In3AsSe6 (P-1), N on Se's site, site 2i at 0.29 0.34 0.86 / r²SCAN+rVV10 with HSE06 band edges (remark: further charges may be stable) / zero phonon line (electron capture at charge 0): 1.13 eV / relaxation energy (electron capture at charge 0): 0.63 eV / mean phonon energy (electron capture at charge 0): 27 meV / lower bound on the Huang Rhys factor (electron capture at charge 0): 23.5 / classical barrier to nonradiative capture (electron capture at charge 0): 0.10 eV / emission peak if radiative (electron capture at charge 0): 0.50 eV
monoclinic Sb4O5Br2 (P21/c) / r²SCAN / bulk modulus: 32 GPa
monoclinic TlCuAsBr6 (C2) / r²SCAN+rVV10 / hole mass (at 9° from the normal to the ab plane): 1.1 m_e / hole mass (along b): 2.1 m_e / hole mass (at 9° from a): 2.3 m_e
orthorhombic silver orthothiophosphate (Pmn21), bromine-on-sulfur substitution (Br_S), Wyckoff position 4b at (0.22, 0.66, 0.57) / r²SCAN with HSE06 band edges / zero phonon line (electron capture at charge 0): 1.24 eV / relaxation energy (electron capture at charge 0): 1.12 eV / mean phonon energy (electron capture at charge 0): 21 meV / classical barrier to nonradiative capture (electron capture at charge 0): 0.00 eV
tetragonal NiCu3Au4 (P4/mmm) / r²SCAN / density: 14.98 g/cm³ / energy above competing phases: 34 meV/atom / cohesive energy: 3.76 eV/atom / states at Fermi level: 0.35 per eV per atom
monoclinic AuSiAs (C2) / r²SCAN (remark: signs depend on the cell's orientation) / Pockels coefficient (r32): 2.27 pm/V / Pockels coefficient (r43): 2.23 pm/V / Pockels coefficient (r12): -1.82 pm/V / Pockels coefficient (r61): -1.14 pm/V / Pockels coefficient (r41): -0.56 pm/V / Pockels coefficient (r63): 0.51 pm/V
orthorhombic MnFe(PO4)2 (Pmc21) / r²SCAN+U shifted to the HSE06 gap / onset of direct absorption at 1 per μm: 2.88 eV / calculated onset above band gap: 0.00 eV / onset of direct absorption at 10 per μm: 3.62 eV / direct absorption at 589 nm: 0.00 per μm / efficiency of an ideal solar cell 0.5 μm thick by direct absorption: 5.6 %
tetragonal TiNbMoZn (P4mm) / r²SCAN / nearest neighbours (Nb–Mo): 2.73 Å / nearest neighbours (Ti–Mo): 2.74 Å / nearest neighbours (Ti–Zn): 2.74 Å
monoclinic La2NiSn3 (Cm) / r²SCAN / elastic constant (C44): 41.7 GPa / elastic constant (C55): 21.9 GPa / elastic constant (C66): 31.7 GPa / elastic constant (C15): 0.0 GPa / elastic constant (C25): 9.6 GPa / elastic constant (C35): -1.2 GPa
rock-salt terbium monophosphide, electrons / HSE / Seebeck coefficient at 600 K (doping 1e+18 per cm³): -10 μV/K / Seebeck coefficient at 600 K (doping 1e+19 per cm³): -10 μV/K / Seebeck coefficient at 600 K (doping 1e+20 per cm³): -13 μV/K / Seebeck coefficient at 600 K (doping 1e+21 per cm³): -30 μV/K
tetragonal GeSiO4 (I-4) / a photodiode's simulation (drift-diffusion, with HSE06's gap and AMSET on r²SCAN's bands) (remark: for evenly absorbed light, since the calculation absorbs none) / photodiode bandwidth: 0.11 GHz / saturation current density: 15.4 A/cm²
monoclinic MgMoF8 (P2/c) / HSE06+D3 / volume: 13.5 Å³ per atom
tetragonal Ca3Ag2Ga (P4/mmm) / HSE / lowest optical phonon at the zone centre (negative if imaginary): 61.47 cm⁻¹
monoclinic K2CaIBr3 (Cm), uniaxial strain ε = +2% along [010] / GGA-PBEsol / lowest optical phonon at the zone centre (negative if imaginary): 41.13 cm⁻¹ / mean electronic relative permittivity: 3.148 / long-wavelength refractive index (mean over directions): 1.774
hexagonal Zr4GeC2Se (P-6m2) / r²SCAN+rVV10 / volume: 16.4 Å³ per atom
monoclinic Ba2Sr4Ca5 (C2/m) / r²SCAN / nearest neighbours (Ca–Ca): 3.76 Å / nearest neighbours (Sr–Ca): 3.96 Å / nearest neighbours (Ba–Ca): 3.97 Å / nearest neighbours (Sr–Sr): 3.98 Å
CaLaPdGe2 (C2/m) / r²SCAN / quadrupole coupling size (La): 25.3 MHz / highest NQR line (La): 5.10 MHz / field gradient Vzz (Pd): 15.6 ×10²¹ V/m² / field gradient's asymmetry (Pd): 0.16 / quadrupole coupling size (Pd): 249 MHz / highest NQR line (Pd): 74.2 MHz
C14 Laves phase SmRe2 / r²SCAN / plasma frequency: 3.69 eV / rms Fermi velocity: 3.54 ×10⁵ m/s / resistivity times mean free path: 15.0 ×10⁻¹⁶ Ω m² / lowest plasma frequency: 3.64 eV / highest plasma frequency: 3.80 eV / resistivity times mean free path along best axis: 13.7 ×10⁻¹⁶ Ω m²
Ta3S2 (Aem2) / r²SCAN (remark: may be too low, without LO-TO splitting) / highest phonon frequency: 395 cm-1
orthorhombic iron(IV) fluoride (P21212) / r²SCAN / magnetic moment: 0.00 μB per atom
Ca3Ag4Ga2 (C2/m) / r²SCAN / volume: 22.7 Å³ per atom
tetragonal Sc2VO4(AsO4) (I-4m2), (1 0 0) surface plane, outermost layer 2 O, subsurface Sc2VO4As / r²SCAN / calculated gap at face: 3.17 eV
tetragonal Ba4TiAs4 (P42/nmc) / r²SCAN+rVV10 / electron density of states mass: 0.99 m_e / effective density of conduction states at 300 K: 2.5e+19 per cm³ / distance to the next conduction band: 0.05 eV / hole mass: 0.82 m_e / hole density of states mass: 1.5 m_e / effective density of valence states at 300 K: 4.7e+19 per cm³
monoclinic NaFeAs2O7 (C2) / HSE / sizes of the largest moments within atomic spheres (Fe): 4.09 μB